Simulation summary

In₄Ga₂P₅As (P3m1, no. 156), +3% uniaxial strain along [1-100] | hybrid DFT (HSE06) | V/N 24.6 A^3/atom
La₄O₄Se₃ (Amm2, no. 38) | DFT (r2SCAN) | relative change in cell parameter a (%) for a relative volume change of 1% 0.35 | percent change in lattice parameter b per 1% change in volume 0.22 | Δc/c (%) per 1% ΔV/V 0.43
ZnMnGe₂O₆ (C2/c, no. 15) | r2SCAN+U | elastic constant C44 55.3 GPa | elastic constant C55 27.0 GPa | elastic constant C66 43.4 GPa | elastic constant C15 14.0 GPa | elastic constant C25 24.5 GPa | elastic constant C35 29.3 GPa
GaO(CO2)F (P63mc) | r2SCAN+rVV10 | crystallographic density Dx 3.20 g/cc | E_hull (compound itself excluded from the hull) 152 meV atom⁻¹ | cohesive energy 5.15 eV/atom
CaMg2N2 (P-3m1), interstitial N | r2SCAN with HSE06 band edges | E_ZPL (electron capture, initial charge +1) 1.81 eV | relaxation energy for electron capture in charge state +1 0.92 eV | mean phonon energy of the q → q − 1 electron-capture transition with q = +1 109 meV | lower limit on the Huang–Rhys factor for electron capture by a center of charge +1 8.4 | classical nonradiative multiphonon (NMP) barrier for electron capture in charge state +1 0.22 eV | luminescence peak if a centre of charge +1 captures an electron radiatively 0.89 eV
BaMg₂In₂ intermetallic (P4/nmm, no. 129) | DFT (r2SCAN) | imaginary part of the interband dielectric function at 0.5 eV 54 | imaginary part of the interband dielectric function at 0.75 eV 31 | imaginary part of the interband dielectric function at 1 eV 25 | imaginary part of the interband dielectric function at 1.25 eV 14 | imaginary part of the interband dielectric function at 1.5 eV 10 | imaginary part of the interband dielectric function at 2 eV 14
zinc indium telluride (Zn₃In₂Te₆) (R3, no. 146) | HSE06 + spin-orbit coupling | undoped thermopower at 900 K with ∇T along a -429 uV/K | intrinsic Seebeck coefficient along the c axis at 900 K -83 uV/K
calcium chromium nitride (Ca₃CrN₃) (P6₃/m, no. 176) | hybrid DFT (HSE06) | calculated band gap 0.00 eV
strontium iron gallium oxide (Sr₃Fe₂GaO₉) (P-3m1, no. 164) | r2SCAN+U | imaginary part of the interband dielectric function at 0.5 eV 30 | imaginary part of the interband dielectric function at 0.75 eV 16 | imaginary part of the interband dielectric function at 1 eV 9.5 | imaginary part of the interband dielectric function at 1.25 eV 7.4 | imaginary part of the interband dielectric function at 1.5 eV 6.8 | imaginary part of the interband dielectric function at 2 eV 4.3
ZrMoGe₂Sb₂ (P4mm, no. 99) | DFT (r2SCAN) | E_f -0.33 eV/atom
VMn₂Ga₅ intermetallic (I4/mmm, no. 139) | DFT (r2SCAN) | imaginary part of the interband dielectric function at 0.5 eV 36 | imaginary part of the interband dielectric function at 0.75 eV 35 | imaginary part of the interband dielectric function at 1 eV 37 | imaginary part of the interband dielectric function at 1.25 eV 32 | imaginary part of the interband dielectric function at 1.5 eV 32 | imaginary part of the interband dielectric function at 2 eV 30
CaSiN2 (Pbca), self-trapped hole | DFT (r2SCAN) | polaron self-trapping energy 0.26 eV | Et − Ev 0.74 eV | energy cost of the lattice distortion 0.48 eV